formula	space group	functional	remark	result
monoclinic FePd<sub>3</sub>Ni<sub>2</sub> intermetallic	#10	HSE	doubtful: it relaxed to a cell whose proportions differ from the given one's by over 8%	volume of the conventional unit cell 82.30 Å³; number of formula units Z 1; volume per atom 13.72 Å³
orthorhombic Ba<sub>5</sub>SSe<sub>4</sub>	#71	GGA-PBEsol	-	unit cell volume 691.5 Å³; number of formula units Z 2; volume per atom 34.57 Å³